Simulation summary

compound, space group, theory, result
CaLaPt4Sn2, "P-6m2, no. 187", r2SCAN, E_hull 87 meV atom⁻¹; cohesive energy Ec 5.32 eV/atom; electronic density of states at the Fermi level N(EF) 0.53 per eV per atom; unrenormalised electronic heat capacity coefficient 10.08 mJ/(mol K²); density 11.68 g cm⁻³; ΔHf (incl. SOC) -0.879 eV/atom
FeCoRuGa, "F-43m, no. 216", r2SCAN, E_hull 55 meV atom⁻¹; cohesive energy Ec 4.85 eV/atom; electronic density of states at the Fermi level N(EF) 0.58 per eV per atom; unrenormalised electronic heat capacity coefficient 5.48 mJ/(mol K²); density 9.50 g cm⁻³